Simulation summary

Formula & Space group & Theory & Net magnetic moment [μB/formula unit] \\
\hline
LaCd3N3 & P63/m & HSE06 hybrid DFT & 0.00 \\
Cu2RhTiO6 & Pnnm & r2SCAN meta-GGA & 0.00 \\